DFT results

Q: What does PBEsol give for monoclinic Fe2O5 (C2/m) (remark: not the ground state)?
A: The unit-cell volume is 143.3 Å³, the number of atoms in the cell is 14 and the volume per atom is 10.24 Å³.

Q: What does PBE give for Sc2Fe5C4 (Pbam)?
A: The cell volume is 210.3 Å³ and the number of atoms in the cell is 22.

Q: What does rigid-ion Morse (force field) give for rhombohedral scandium oxide (Sc2O3) (R-3c)?
A: The unit cell volume (hexagonal axes) is 352.4 Å³, the number of atoms in the cell is 30 and the volume per atom is 11.75 Å³.

Task: estimate the PBE result for orthorhombic Cs3Rb3O2Br2 (Fmmm).
Answer: unit cell volume 1512 Å³ and number of formula units Z 4

Q: What does PET-OMat-S (machine-learned potential) give for tetragonal CoPt2Fe (P4/mmm)?
A: The volume of the conventional unit cell (Z = 1) is 54.84 Å³.

Task: estimate the r2SCAN+rVV10 result for rutile ZnF2 (P42/mnm).
Answer: unit-cell volume 68.40 Å³, number of atoms in the cell 6 and volume per atom 11.40 Å³

Task: estimate the PBE result for orthorhombic Ba2PdZn (Amm2).
Answer: unit-cell volume 276.7 Å³ and number of formula units Z 2

Task: estimate the r2SCAN result for Mn4CoSb4 (P-6m2).
Answer: unit-cell volume 178.0 Å³ and number of formula units Z 1

Q: What does PBEsol give for rhombohedral Pb2ZrSnO6 (R3m)?
A: The volume of the unit cell (hexagonal axes) is 424.6 Å³, the number of atoms in the cell is 30 and the volume per atom is 14.15 Å³.

Task: estimate the r2SCAN result for orthorhombic V2RhIr (Cmmm).
Answer: conventional cell volume 108.9 Å³ and number of formula units Z 2

Q: What does r2SCAN+rVV10 give for tetragonal Sc2GeSe (I41/amd)?
A: The volume of the unit cell (Z = 4) is 328.6 Å³.

Task: estimate the MACE-MPA-0 (machine-learned potential) result for monoclinic Si3Ge4 (C2/m).
Answer: unit cell volume (Z = 4) 613.7 Å³ and volume per atom 21.92 Å³

Task: estimate the r2SCAN result for L12 Cu3Al (Pm-3m).
Answer: cell volume V 48.28 Å³ and number of formula units Z 1

Task: estimate the r2SCAN result for thortveitite-type scandium disilicate.
Answer: cell volume 253.0 Å³ and number of atoms in the cell 22

Task: estimate the r2SCAN+rVV10 result for tetragonal Tl4PbTe3 (I4/mcm).
Answer: unit cell volume 1034 Å³ and number of atoms in the cell 32

Q: What does r2SCAN+rVV10 give for trigonal Bi15MoAs8S12 (P3m1)?
A: The conventional cell volume (Z = 1) is 928.4 Å³.